Computed values

(11-20)-oriented trigonal In2WO6 surface (P321)
functional: r²SCAN
surface energy: 1.20 J/m2

hexagonal boron nitride
functional: r²SCAN+rVV10 shifted to the HSE06 gap
onset of direct absorption at 1 per μm: 6.05 eV
calculated onset above band gap: 0.53 eV
onset of direct absorption at 10 per μm: 6.10 eV
direct absorption at 589 nm: 0.00 per μm
efficiency of an ideal solar cell 0.5 μm thick by direct absorption: 0.0 %

monoclinic rubidium ditungstate (P21/c)
functional: r²SCAN
mean Bader basin volume (Rb): 24.6 Å³
mean Bader basin volume (W): 9.1 Å³
mean Bader basin volume (O): 14.7 Å³

α-gold monoselenide, CB electrons
functional: HSE06+SOC
Seebeck coefficient at 900 K (doping 1e+18 per cm³): -26 μV/K
Seebeck coefficient at 900 K (doping 1e+19 per cm³): -26 μV/K
Seebeck coefficient at 900 K (doping 1e+20 per cm³): -33 μV/K
Seebeck coefficient at 900 K (doping 1e+21 per cm³): -58 μV/K